RPBE run on Pd₈Sb₂Zn (No. 167), slab: large (remark: −1.11 eV and −1.35 eV on other faces) finished: RPBE adsorption energy of S = -1.333 eV